CaIn3Bi2 [C2/c] | r²SCAN+rVV10 | mean energy of the filled bismuth 6p states measured from the Fermi level -2.61 eV
K3HBr2 [P-3m1] | r²SCAN+rVV10 | H-site Vzz -0.027 ×10²¹ V/m² | asymmetry parameter of the electric field gradient at H 0.00 | H quadrupolar coupling magnitude 0.0019 MHz | highest-frequency H NQR line 0.0014 MHz | Br-site Vzz 2.39 ×10²¹ V/m² | asymmetry parameter of the electric field gradient at Br 0.00
(100)-oriented B2 Ge1 Ir5 Mg2 surface [P4/mbm], terminated by B over Ir | r2SCAN meta-GGA | work function 5.17 eV
amorphous Si₂₁.₄Mg₁₂.₂Y₄.₆O₆₁.₈ | r²SCAN+rVV10 (remark: a learned potential made the glass) | harmonic phonon specific heat at 100 K 0.257 J/(g K) | harmonic phonon specific heat at 150 K 0.408 J/(g K) | harmonic phonon specific heat at 200 K 0.531 J/(g K) | harmonic phonon specific heat at 250 K 0.630 J/(g K) | harmonic phonon specific heat at 300 K 0.709 J/(g K) | harmonic phonon specific heat at 400 K 0.824 J/(g K)
Nb2Rh2GaSb [I-42d] | r2SCAN meta-GGA | max. polar LO freq. 274 cm^-1
Ga7 In6 [R3̄m] | r2SCAN meta-GGA | density of states at the Fermi energy 0.41 per eV per atom
NbMo6 [R-3], (10-10) surface, 6.8 Å film | HSE12s | mean density of states in a window of roughly ±0.2 eV centred on EF 0.824 states/eV per atom
CdHg3Mg4S2Se6 [Cm], -2% uniaxial strain along [010] | DFT (PBEsol) (remark: doubtful: the gap is so narrow that the bands may be inverted) | harmonic average of the effective mass of holes over crystal directions 0.130 m_e
Ca1 Pd1 Zn3 [Cmcm] | r2SCAN meta-GGA | Ca-site Vzz -1.28 ×10²¹ V/m² | asymmetry parameter of the electric field gradient at Ca 0.51 | Ca quadrupolar coupling magnitude 1.26 MHz | highest-frequency Ca NQR line 0.262 MHz | Pd-site Vzz 1.92 ×10²¹ V/m² | asymmetry parameter of the electric field gradient at Pd 0.29
Ti2TaSiGe5 [C2] | r2SCAN meta-GGA | computed electronic band gap 0.00 eV
Ca3Al2Si3O12 [Ia-3d], Mn on Al's site, in the growth that favours it most | r²SCAN with HSE06 band edges | energy of defect formation with the Fermi level at the gap centre 0.21 eV
S8 Yb1 Zr4 [R3̄m] | r2SCAN meta-GGA | CIELAB lightness 54 | a* -5 | yellowness (b*) -18 | CIE 1976 a,b chroma 18